DFT results

With r2SCAN, we obtain for La4SZn2 (C2/m) a magnetization M of 0.00 μB/atom.